Calculated properties

r²SCAN gives the (101) face of tetragonal BaCr2As2 in I4/mmm (terminated by half a plane of Ba, with Cr beneath) a work function Φ of 2.51 eV.
r²SCAN predicts that CaPd2Zn2 in I4/mmm has a bulk modulus B of 89 GPa.
r²SCAN gives monoclinic SrZn11Ga in C2/m a cell volume per atom of 16.0 Å^3/atom.
r²SCAN gives BaUO4 in Pbcm a specific heat cv at 298 K of 0.283 J g⁻¹ K⁻¹.
r²SCAN gives VCr3Pt12 in P4/mmm a Fermi-level DOS projected onto V 3d orbitals (per eV per V atom) of 1.31, a Fermi-level DOS projected onto Cr 3d orbitals (per eV per Cr atom) of 1.45 and a Fermi-level DOS projected onto Pt 5d orbitals (per eV per Pt atom) of 1.04.
r²SCAN gives tetragonal YMg4Pd5 in P4/mmm a Fermi-level DOS projected onto Y 4d orbitals (per eV per Y atom) of 0.74 and a Fermi-level DOS projected onto Pd 4d orbitals (per eV per Pd atom) of 0.18.
r2SCAN+rVV10 predicts that monoclinic K2BiScTe4 in P2/m has a valence-band hole effective mass at an angle of 2° to a of 0.91 mₑ, a hole effective mass along [010] of 1.1 mₑ and a hole effective mass at 2° from the normal to the ab plane of 5.3 mₑ.
GGA-PBEsol gives the (10-10) surface of YbAuSb in P63mc (4.0 Å film) (remark: doubtful: the average over energy may be far from the value at the Fermi level itself, and can even change the other way) an electronic density of states near the Fermi level (within about 0.2 eV) of 1.679 states/eV per atom.
r2SCAN+rVV10 predicts that tetragonal K4NaCuO2S in P4/mmm has a Vzz at the O nucleus of 6.53 ×10²¹ V/m², an EFG asymmetry parameter η at the O site of 0.00, an O quadrupolar coupling constant CQ (absolute value) of 4.04 MHz, a highest NQR transition frequency for O of 1.21 MHz, a Vzz at the S nucleus of -1.31 ×10²¹ V/m² and an EFG asymmetry parameter η at the S site of 0.00.
HSE predicts that a F_O center in monoclinic BaPd(PO4)2 in C2/m (4i position, fractional coordinates 0.32, 0, 0.88) (remark: further charges may be stable) has a transition level ε(0/+) measured from the VBM of 1.62 eV and a transition level ε(0/+) measured down from the CBM of 0.98 eV.
r²SCAN predicts that rhombohedral Ca2Cu15Zn2 in R-3m has an ε2^inter(3 eV) of 8.0 and an ε2^inter(5 eV) of 4.4.
r²SCAN gives triclinic Zn3InSi in P-1 a theoretical density of 5.98 g/cm^3, an energy above the lowest-energy combination of other phases of 53 meV/atom, an atomization energy per atom of 2.25 eV atom⁻¹ and a density of states at the Fermi level of 0.15 per eV per atom.
r²SCAN gives tetragonal BaRu4B4 in P4_2/n an ε2^inter(0.5 eV) of 44, an ε2^inter(0.75 eV) of 31, an ε2^inter(1 eV) of 27, an ε2^inter(1.25 eV) of 26, an ε2^inter(1.5 eV) of 23 and an ε2^inter(2 eV) of 21.
r²SCAN gives orthorhombic NbCo2Ir in Cmcm (remark: metallic, and in good metals electrons carry most of the heat) a K/μ of 1.83, a longitudinal wave speed cL of 5.46 km s⁻¹, a transverse sound velocity of 3.07 km s⁻¹, a mean acoustic wave velocity of 3.42 km s⁻¹, a θD of 431 K and a minimum lattice thermal conductivity of 1.2 W/m-K.
r2SCAN+rVV10 predicts that Ge–As–Se glass (13 at.% Ge, 31 at.% As and 56 at.% Se) (remark: a learned potential made the glass) has an ε∞ of 7.55 and a static dielectric constant (electronic + ionic) of 10.5.
r²SCAN predicts that the (001) surface of Y3ZrZn4 in P4/mmm (ending in Zn over Y, Zn, Y, Zn and Zr) has a work function Φ of 4.20 eV.